Simulation summary

* Cd2 Mg1 S6 Zn3 (#156), biaxial ε_∥ = +2%, (11-20) plane: GLLB-SC calculated band gap E_g 2.56 eV
* C6H8Cl2N2Pd (P2/c), +2% biaxial strain in the (010) plane: BEEF-vdW calculated band gap E_g 1.39 eV